Formula; Space group; Functional; Result
MgRhIrO₆; P-31c; DFT-r2SCAN; "unit cell volume 183.2 Å³; number of formula units Z 2"
strontium cerate; P3m1; DFT-PBE; "volume of the conventional unit cell 78.56 Å³; number of atoms in the cell 5"
Mo3Al2C; P4132; DFT-r2SCAN; unit cell volume (24 atoms) 321.8 Å³
Mn2CoSn3; Cmmm; DFT-r2SCAN; "volume of the unit cell 233.0 Å³; number of formula units Z 2; volume per atom 19.42 Å³"